Computed values

r2SCAN gives NiInGe (space group Cmce) a conventional cell volume of 399.1 Å³ and a number of atoms in the cell of 24.
r2SCAN predicts that Bi2Sn3P6 (space group R3m) has a conventional cell volume (hexagonal axes) of 746.8 Å³ and a number of atoms in the cell of 33.